* α-Ni2O4Si, neutral oxygen vacancy, site 4c at 0.06 0.25 0.72, O-rich: r2SCAN+U change in net magnetisation 0.0 μB